Q: What does r²SCAN give for Co₃Ni₂ (R3̄m, #166)?
A: The width of the photon-energy range with hyperbolic dispersion is 0.00 eV and the ⟨ε2^inter⟩ (800–2500 nm) is 40.

Task: estimate the r²SCAN result for Ca3ScIn12 (P4/mmm).
Answer: width of the photon-energy range with hyperbolic dispersion 0.00 eV and ⟨ε2^inter⟩ (800–2500 nm) 59

Task: estimate the r²SCAN result for CaPd2Si2 (I4/mmm).
Answer: width of the photon-energy range with hyperbolic dispersion 0.00 eV and ⟨ε2^inter⟩ (800–2500 nm) 31

Task: estimate the r²SCAN result for Mg₄Ag₃Ga₄ (C2/m, #12).
Answer: width of the photon-energy range with hyperbolic dispersion 0.00 eV and ⟨ε2^inter⟩ (800–2500 nm) 40